sulvanite-type copper vanadium telluride, Cu_{V} defect, at the chemical potential limit most favorable to the defect by r2SCAN+rVV10 with HSE06 band edges (remark: further charges may be stable) → formation energy in the -1 charge state with the Fermi level at the valence band maximum 1.45 eV, formation energy in the -2 charge state with the Fermi level at the valence band maximum 2.31 eV, formation energy in the -3 charge state with the Fermi level at the valence band maximum 3.46 eV, formation energy in the -4 charge state with the Fermi level at the valence band maximum 4.79 eV
LiTlBr₄ [I4̄, #82] by r2SCAN+rVV10 → electric field gradient Vzz at Li -0.006 ×10²¹ V/m², Li-site field-gradient asymmetry parameter 0.00, magnitude of CQ(Li) 0.0063 MHz, highest-frequency Li NQR line 0.0031 MHz, electric field gradient Vzz at Tl -0.88 ×10²¹ V/m², Tl-site field-gradient asymmetry parameter 0.00
Fr₂KInBr₆ [Fm3̄m, #225] by r2SCAN+rVV10 → volume 38 Å³/atom
ZnIn2Te4 [P2/m] by r2SCAN+rVV10 → heat of formation -0.4 eV atom⁻¹
Sr3Ga2O6 [I4/mmm], (103) surface, ending in 2 O over Ga and Sr, from the bulk band edges by HSE06 hybrid DFT → E_vac − E_VBM 5.5 eV
Mg₂ScPd₂ [P3̄m1, #164], (101̄1) slab, thickness t = 12.7 Å by rev-vdW-DF2 → calculated Eg 0.0 eV
ScTaRu₂ [P4/mmm, #123] by r2SCAN meta-GGA → unscreened free-carrier plasma energy ħω_p 3.73 eV, lowest principal unscreened plasma frequency 3.35 eV, lowest bulk plasmon energy 12.84 eV, total solar absorptance of an opaque surface 47 %, light transmittance τv of a 10 nm layer 17 %, width of the hyperbolic region 0.00 eV
mixed-valence perovskite CsAuCl₃, using the r2SCAN-rVV10 relaxed structure by B3LYP → calculated minimum direct energy gap 1.35 eV
kesterite copper cadmium germanium selenide by r2SCAN meta-GGA → lowest optical phonon frequency at Γ (imaginary shown as negative) 52.69 1/cm
half-Heusler HfCoBi [F4̄3m, #216] by r2SCAN+rVV10 → volume 19 Å³/atom
V4Sn2CN [P-3m1] by r2SCAN meta-GGA → bulk modulus B0 143 GPa
Mg₃NiSi₃ [C2/m, #12] by r2SCAN with the coupling to phonons → r2SCAN electronic specific heat coefficient γ, including any spin-orbit correction 6.65 mJ/(mol K²)
Cd2ZnSe2S [Imm2] by r2SCAN meta-GGA → heat of formation -0.8 eV atom⁻¹
Sr₃Pt₃Si [C2/m, #12] by r2SCAN meta-GGA → modulus of rigidity (G) 25 GPa, modulus of elasticity 64 GPa
TeO₂ (tellurium dioxide) [P1̄, #2] by HSE06 hybrid DFT → calculated Eg 3.8 eV; vs experiment: TeO2 (α, P41212): optical gap 3.75 eV
CaZrSe₃ (calcium zirconium selenide) [P6₃/mmc, #194] by r2SCAN+rVV10 → bare plasma frequency ωpl 0.72 eV, root-mean-square Fermi velocity 2.54 ×10⁵ m/s, ρ0λ product 257 ×10⁻¹⁶ Ω m², smallest intraband plasma frequency 0.71 eV, plasma frequency along the direction where it is highest 0.73 eV, ρλ product along the best axis 251 ×10⁻¹⁶ Ω m²
InGaZnO4 [P2/m], N on O's site next to a vacancy of Zn, an ordered alloy by r2SCAN meta-GGA (remark: the host may rearrange around N_O–v_Zn(+5); N_O–v_Zn(+5) may not be converged; N_O–v_Zn can rearrange into a lower defect; N_O(+4) may not be converged; the host may rearrange around v_Zn(+1); a lower state of v_Zn(+1) may be missing) → pairing energy for N_{O}⁺⁴ + V_{Zn}⁺¹ -> (N_{O}–V_{Zn})⁺⁵ (positive if bound) 3.61 eV
Li2PbIrO6 [R3] by r2SCAN shifted to the HSE06 gap → ordinary-ray index of refraction at a wavelength of 589 nm 3.00, nc(589 nm) 2.55
V₂WCr [Immm, #71] by r2SCAN meta-GGA → electric field gradient Vzz at Cr 1.22 ×10²¹ V/m², Cr-site field-gradient asymmetry parameter 0.84, magnitude of CQ(Cr) 4.44 MHz, highest-frequency Cr NQR line 2.47 MHz
LiCaCoF₆ [C2/c, #15] by r2SCAN+U (remark: elastically unstable) → stiffness coefficient c11 111 GPa, stiffness coefficient c12 47.1 GPa, stiffness coefficient c13 53.2 GPa, stiffness coefficient c22 87.9 GPa, stiffness coefficient c23 60.1 GPa, stiffness coefficient c33 98.9 GPa
LaCuO₃ [Ama2, #40] by GGA-PBEsol → lowest optical phonon frequency at Γ (imaginary shown as negative) 108.8 1/cm
Ti2Zn [Cmcm] by r2SCAN meta-GGA → density of states at the Fermi level 0.77 per eV per atom
Sr₃FeVReO₉ [P6₃mc, #186] by r2SCAN meta-GGA → highest magnetic moment on any atom 3.70 Bohr magnetons, saturation magnetic polarisation Js 0.00 T, unsigned degree of spin polarisation at EF 0.00 %, lowest energy among non-FM spin configurations, referenced to FM -14 meV per magnetic atom
Be2IrO4 [I-42d] by r2SCAN meta-GGA → highest magnetic moment on any atom 1.28 Bohr magnetons, saturation magnetic polarisation Js 0.00 T, lowest energy among non-FM spin configurations, referenced to FM -14 meV per magnetic atom
Hf₂TiO [Cc, #9], in the Hf₂ZrO lattice by HSE06 hybrid DFT → calculated Eg 0.0 eV
α-quartz SiO2 [P3221], C on O's site next to S on O's site by HSE06 hybrid DFT → pairing energy for C_{O}⁺¹ + S_{O}⁰ -> (C_{O}–S_{O})⁺¹ (positive if bound) 2.58 eV, pairing energy for C_{O}⁰ + S_{O}⁰ -> (C_{O}–S_{O})⁰ (positive if bound) 0.69 eV
CsCrF₄ [P6̄2m, #189] by r2SCAN+U and HSE06 → static k value 6
half-Heusler MnPtSn [F4̄3m, #216] by r2SCAN, from the optical spectrum → ωp,intra 6.36 eV
Sc₃ZrCu₄ [P4/mmm, #123] by r2SCAN meta-GGA → net spin moment 0.1 μB/atom
Nb₇W [I4/mmm, #139] by r2SCAN meta-GGA → volume 18 Å³/atom
K₄GeO₄ (potassium orthogermanate) [P1̄, #2] by r2SCAN meta-GGA → stiffness coefficient c44 18.8 GPa, stiffness coefficient c55 18.2 GPa, stiffness coefficient c66 15.9 GPa, stiffness coefficient c14 -4.1 GPa, stiffness coefficient c15 10.3 GPa, stiffness coefficient c16 -5.7 GPa
film of SrCl₂(111) on Li₂O(111) by r2SCAN+rVV10 → work of separation 0.213 J/m², minimum atom–atom distance between film and substrate 2.62 Å, interface dipole Δ 0.365 eV